Calculated properties

ScMg₄Ga₅ (P4/mmm) | r2SCAN | plasma frequency: 6.86 eV | Fermi-surface rms average of v_F: 9.39 ×10⁵ m/s | ρ_0λ product: 10.5 ×10⁻¹⁶ Ω m² | smallest principal plasma frequency: 5.89 eV | largest principal plasma frequency: 7.30 eV | ρλ along the most favorable axis: 9.68 ×10⁻¹⁶ Ω m²
YSc2AuC (P4/mmm) | r2SCAN | plasma frequency: 2.96 eV | Fermi-surface rms average of v_F: 3.55 ×10⁵ m/s | ρ_0λ product: 21.5 ×10⁻¹⁶ Ω m² | smallest principal plasma frequency: 2.01 eV | largest principal plasma frequency: 3.33 eV | ρλ along the most favorable axis: 17.5 ×10⁻¹⁶ Ω m²
Ca2AgSn5 (I-42m) | r2SCAN | plasma frequency: 4.53 eV | Fermi-surface rms average of v_F: 7.06 ×10⁵ m/s | ρ_0λ product: 18.8 ×10⁻¹⁶ Ω m² | smallest principal plasma frequency: 3.43 eV | largest principal plasma frequency: 4.99 eV | ρλ along the most favorable axis: 16.5 ×10⁻¹⁶ Ω m²
Cs4UNp3Se8 (R-3m) | r²SCAN+rVV10 | plasma frequency: 0.27 eV | Fermi-surface rms average of v_F: 1.78 ×10⁵ m/s | smallest principal plasma frequency: 0.17 eV | largest principal plasma frequency: 0.31 eV | ρλ along the most favorable axis: 964 ×10⁻¹⁶ Ω m² | current spin polarisation P: 100 %